Computed values

orthorhombic HfMoO₄ in Cmmm, No. 65; DFT-r2SCAN; net magnetic moment 0.33 μB/atom
CrAu6In in P4/mmm; DFT-r2SCAN; net magnetic moment 0.00 μB/atom
monoclinic SrZn(SeO₃)₂ in P2₁/c, No. 14; DFT-r2SCAN; net magnetic moment 0.00 μB/atom
MnVSb2O8 in Cmmm; SOGGA; net magnetic moment 0.49 μB/atom